Computed values

Within r2SCAN meta-GGA, LaAg6Sn6 [Immm, no. 71] is found to have an E_hull of 74 meV atom⁻¹, a cohesive energy per atom of 3.24 eV per atom, a total DOS at the Fermi energy of 0.33 per eV per atom, a bare linear specific-heat coefficient γ_b of 10.0 mJ/(mol K²), a crystallographic density D_x of 8.53 g/cm^3 and a ΔE_f with SOC of -0.107 eV per atom. Within r2SCAN meta-GGA, Ca2Pd5Ge2 [P4/mmm, no. 123] is found to have an E_hull of 42 meV atom⁻¹, a cohesive energy per atom of 4.31 eV per atom, a total DOS at the Fermi energy of 0.50 per eV per atom, a bare linear specific-heat coefficient γ_b of 10.53 mJ/(mol K²) and a crystallographic density D_x of 7.78 g/cm^3. Sr2MgRhO6 [I4/m] was studied in r2SCAN meta-GGA, where its lattice vibrational entropy at 50 K equals 15 J/(mol K), its lattice vibrational entropy at 100 K equals 58 J/(mol K), its lattice vibrational entropy at 200 K equals 146 J/(mol K), its lattice vibrational entropy at 298 K equals 219 J/(mol K), its lattice vibrational entropy at 600 K equals 372 J/(mol K) and its lattice vibrational entropy at 1000 K equals 495 J/(mol K). Mg3(BO3)F3 [P6_3/m, no. 176] was studied in r2SCAN meta-GGA, where its lattice vibrational entropy at 50 K equals 3 J/(mol K), its lattice vibrational entropy at 100 K equals 22 J/(mol K), its lattice vibrational entropy at 200 K equals 86 J/(mol K), its lattice vibrational entropy at 298 K equals 148 J/(mol K), its lattice vibrational entropy at 600 K equals 288 J/(mol K) and its lattice vibrational entropy at 1000 K equals 406 J/(mol K). Within PBEsol+DMFT, TaW6Ru [P4/mmm, no. 123] is found to have an electronic specific heat coefficient C_el/T of 13.352 mJ/(mol K²). SrLa3Ni [Pm-3m, no. 221] was studied in r2SCAN meta-GGA, where its E_hull equals 139 meV atom⁻¹, its cohesive energy per atom equals 3.64 eV per atom, its total DOS at the Fermi energy equals 1.50 per eV per atom, its bare linear specific-heat coefficient γ_b equals 17.65 mJ/(mol K²) and its crystallographic density D_x equals 5.00 g/cm^3. Within r2SCAN+rVV10, amorphous Ta72Ba28 oxide (remark: a learned potential made the glass) is found to have a vibrational entropy S_vib at 300 K of 2.75 k_B per atom and a ZPVE of 66.4 meV atom⁻¹. YbRh(CO3)2 [P-1] was studied in r2SCAN meta-GGA, where its E_hull equals 92 meV atom⁻¹, its cohesive energy per atom equals 5.68 eV per atom, its total DOS at the Fermi energy equals 0.59 per eV per atom, its bare linear specific-heat coefficient γ_b equals 14.0 mJ/(mol K²), its crystallographic density D_x equals 5.77 g/cm^3 and its ΔE_f with SOC equals -1.713 eV per atom. Y5CoLi4 [P4/mmm, no. 123] was studied in PBEsol+DMFT, where its electronic specific heat coefficient C_el/T equals 38.59 mJ/(mol K²). AgZn6Ga12 [R-3, no. 148] was studied in r2SCAN meta-GGA, where its E_hull equals 76 meV atom⁻¹, its cohesive energy per atom equals 2.34 eV per atom, its total DOS at the Fermi energy equals 0.28 per eV per atom, its bare linear specific-heat coefficient γ_b equals 12.5 mJ/(mol K²) and its crystallographic density D_x equals 6.62 g/cm^3. Within r2SCAN meta-GGA, LaAuZnAs2 [P3m1] is found to have an E_hull of 42 meV atom⁻¹, a cohesive energy per atom of 3.73 eV per atom, a total DOS at the Fermi energy of 0.03 per eV per atom, a bare linear specific-heat coefficient γ_b of 0.35 mJ/(mol K²), a crystallographic density D_x of 8.03 g/cm^3 and a ΔE_f with SOC of -0.816 eV per atom. Sr2Cu2Sn [C2/c, no. 15] was studied in r2SCAN meta-GGA, where its E_hull equals 123 meV atom⁻¹, its cohesive energy per atom equals 3.26 eV per atom, its total DOS at the Fermi energy equals 0.18 per eV per atom, its bare linear specific-heat coefficient γ_b equals 2.15 mJ/(mol K²), its crystallographic density D_x equals 5.62 g/cm^3 and its ΔE_f with SOC equals -0.329 eV per atom.